Simulation summary

Compound, Symmetry, Method, Remark, Result, experiment
trigonal PoTe, P3221, r2SCAN+rVV10, -, density 7.81 g/cm³; E_hull (compound itself excluded from the hull) -13 meV/atom; cohesive energy Ec 2.50 eV atom⁻¹, -
monoclinic Sn5S4Te, C2/m, r2SCAN, -, density 5.386 g/cm³; mean nearest-neighbour distance 2.802 Å; lattice parameter a 13.82 Å; lattice parameter b 4.184 Å; lattice constant c 10.37 Å; conventional unit-cell parameter β 119.1 degrees, -
orthorhombic PtSr4, Cmce, r2SCAN+rVV10, -, density 4.02 g/cm³; E_hull (compound itself excluded from the hull) 1 meV/atom; cohesive energy Ec 3.21 eV atom⁻¹; DOS(EF) 0.64 per eV per atom, -
tetragonal HfAg4F10, I4/m, r2SCAN, -, density 6.63 g/cm³, -
La3CuO, Pnma, r2SCAN, -, density 6.74 g/cm³; E_hull (compound itself excluded from the hull) 12 meV/atom; cohesive energy Ec 4.99 eV atom⁻¹; DOS(EF) 0.63 per eV per atom, -
monoclinic Bi2PtPdSb2, P21, r2SCAN, -, density 10.86 g/cm³; E_hull (compound itself excluded from the hull) 48 meV/atom; cohesive energy Ec 3.55 eV atom⁻¹; DOS(EF) 0.27 per eV per atom, -
C15 Ir2Sr, -, r2SCAN, -, density 13.75 g/cm³; E_hull (compound itself excluded from the hull) 52 meV/atom; cohesive energy Ec 5.66 eV atom⁻¹; DOS(EF) 0.62 per eV per atom, -
rhombohedral PaLaC2, R-3m, r2SCAN, -, density 8.93 g/cm³; E_hull (compound itself excluded from the hull) 76 meV/atom; cohesive energy Ec 6.74 eV atom⁻¹; DOS(EF) 0.47 per eV per atom, -
orthorhombic Pd3B2, Pbcn, r2SCAN, -, density 9.48 g/cm³; E_hull (compound itself excluded from the hull) 147 meV/atom; cohesive energy Ec 5.04 eV atom⁻¹; DOS(EF) 0.23 per eV per atom, -
orthorhombic BaSeS, Cmcm, r2SCAN+rVV10, -, density 4.56 g/cm³, -
orthorhombic Sn2LaLi, Cmcm, r2SCAN, -, density 6.29 g/cm³, -
orthorhombic NiNbMo, Ima2, r2SCAN, -, density 9.304 g/cm³; mean nearest-neighbour distance 2.515 Å; lattice parameter a 4.777 Å; lattice parameter b 6.085 Å; lattice constant c 6.079 Å; mean distance between the molybdenum site and the 15 closest atoms 2.933 Å, -
orthorhombic IrCoGe, Pnma, r2SCAN, -, density 13.64 g/cm³; E_hull (compound itself excluded from the hull) 119 meV/atom; cohesive energy Ec 5.35 eV atom⁻¹; DOS(EF) 0.49 per eV per atom, -
monoclinic AuO, C2/m, r2SCAN, -, density 11.09 g/cm³; E_hull (compound itself excluded from the hull) 40 meV/atom; cohesive energy Ec 3.21 eV atom⁻¹, -
L12-ordered Pt3Ni, -, r2SCAN, -, density 18.73 g/cm³; E_hull (compound itself excluded from the hull) 13 meV/atom; cohesive energy Ec 5.51 eV atom⁻¹; DOS(EF) 1.30 per eV per atom, -
monoclinic Sb2AsTe2, C2/m, r2SCAN+D4, -, density 6.18 g/cm³; E_hull (compound itself excluded from the hull) 35 meV/atom; DOS(EF) 0.11 per eV per atom, -
monoclinic CsSb, P21/c, r2SCAN+rVV10, -, density 4.60 g/cm³; E_hull (compound itself excluded from the hull) -37 meV/atom; cohesive energy Ec 2.41 eV atom⁻¹, CsSb (P212121): density 4.58 g/cm³ (X-ray)
tetragonal Al5GaTi2Ge, I-4m2, r2SCAN, -, density 4.33 g/cm³; E_hull (compound itself excluded from the hull) 32 meV/atom; cohesive energy Ec 4.14 eV atom⁻¹; DOS(EF) 0.29 per eV per atom, -
non-crystalline FeHfCoSi (atomic ratio Fe:Hf:Co:Si = 65:20:9:6), -, r2SCAN, a learned potential made the glass, density 9.60 g/cm³, -
tetragonal Ca2NaSe, P4/nmm, r2SCAN, -, density 2.26 g/cm³; E_hull (compound itself excluded from the hull) 44 meV/atom; cohesive energy Ec 3.06 eV atom⁻¹; DOS(EF) 0.42 per eV per atom, -
Sr2PtGa4Sn2, I4/mmm, r2SCAN, elastically unstable, density 7.11 g/cm³, -
Th6AsS4, C2/m, r2SCAN, -, density 9.33 g/cm³; E_hull (compound itself excluded from the hull) 73 meV/atom; cohesive energy Ec 6.28 eV atom⁻¹; DOS(EF) 0.52 per eV per atom, -
SbSeS glass (atomic ratio Sb:Se:S = 40:36:24), -, r2SCAN+rVV10, a learned potential made the glass, density 4.755 g/cm³; elastic modulus (E) 19.110 GPa; average coordination number Z 2.503; average bond length 2.582 Å; E_form -0.206 eV atom⁻¹, -
tetragonal BiInCs2, I41cd, r2SCAN+rVV10, -, density 5.28 g/cm³; E_hull (compound itself excluded from the hull) 81 meV/atom; cohesive energy Ec 2.12 eV atom⁻¹, -
amorphous In31Sn31Si28Mg10 oxide, -, r2SCAN+rVV10, a learned potential made the glass, density 5.230 g/cm³; elastic modulus (E) 95.293 GPa; average cation coordination 5.164; average bond length 1.997 Å; E_form -2.195 eV atom⁻¹, -
"Si–Ge–P–B–O glass (18.6 at.% Si, 8.6 at.% Ge, 3.3 at.% P, 2.7 at.% B and 66.8 at.% O)", -, r2SCAN+rVV10, a learned potential made the glass, density 2.656 g/cm³; elastic modulus (E) 57.343 GPa; average cation coordination 3.965; average bond length 1.633 Å; E_form -2.526 eV atom⁻¹, -
Cr3Si-type NiV3, -, PBEsol, -, density 7.119 g/cm³; mean nearest-neighbour distance 2.379 Å; lattice parameter a 4.621 Å; mean distance between the nickel site and the 12 closest atoms 2.583 Å, a = 4.708 Å (A15)
trigonal Zn7CdS5Se3, P3m1, r2SCAN, -, density 4.693 g/cm³; mean nearest-neighbour distance 2.373 Å; lattice parameter a 3.911 Å; lattice constant c 25.84 Å; mean distance between the cadmium site and the 4 closest atoms 2.560 Å, -
zinc-blende AlAs, -, r2SCAN, -, density 3.70 g/cm³; E_hull (compound itself excluded from the hull) -631 meV/atom, density 3.76 g/cm³ (zincblende)
rhombohedral Sn4GeTe4Se, R3m, r2SCAN+rVV10, -, density 6.29 g/cm³; E_hull (compound itself excluded from the hull) 28 meV/atom; cohesive energy Ec 3.32 eV atom⁻¹, -
Co3Ni5, I-4m2, PBEsol, -, density 9.386 g/cm³; mean nearest-neighbour distance 2.429 Å; lattice parameter a 3.476 Å; lattice constant c 13.77 Å; mean distance between the cobalt site and the 12 closest atoms 2.448 Å, -
orthorhombic WNb4B6, Cmmm, r2SCAN, -, density 8.812 g/cm³; mean nearest-neighbour distance 2.082 Å; lattice parameter a 3.147 Å; lattice parameter b 22.64 Å; lattice constant c 3.281 Å; mean distance between the tungsten site and the 12 closest atoms 2.444 Å, -